Calculated properties

monoclinic Ca2Pd2Ga in No. 15, (11-1) surface / the study of a molecule's splitting in DFT (r²SCAN, on a path from the gas that only a learned potential relaxed) (remark: on (11−1)) / barrier to splitting gaseous H2S in r2SCAN 0.00 eV